DFT results

ordered Hg<sub>0.5</sub>Zn<sub>0.5</sub>Se<sub>0.25</sub>S<sub>0.25</sub>Te<sub>0.5</sub> (space group P3m1); rSCAN; conventional cell volume (8 atoms) 225.6 Å³
GaAlAs2 (space group P3m1); PBEsol; unit cell volume 91.96 Å³; number of atoms in the cell 4
Cs1 O2 P1 S1 (space group Immm); LDA; cell volume V 447.4 Å³; number of formula units Z 4
Cr2 Cu1 S4 Sc1 (space group P4/mmm); PET-OMat-S (machine-learned potential); unit-cell volume (8 atoms) 131.5 Å³
Ag1 K1 O1 (space group P6<sub>3</sub>/mmc); SevenNet-0 (machine-learned potential); unit cell volume 122.6 Å³; number of atoms in the cell 6
Al2 C1 Ti6 (space group Fm-3m); r2SCAN; unit cell volume 556.9 Å³; number of formula units Z 4; volume per atom 15.47 Å³
Ti<sub>5</sub>Al<sub>2</sub>C<sub>3</sub> MAX phase; r2SCAN; cell volume V (hexagonal axes) 394.5 Å³; number of atoms in the cell 30
Mo1 Si2 Ti1 (space group Pmm2); LDA; cell volume 56.24 Å³; number of formula units Z 1; volume per atom 14.06 Å³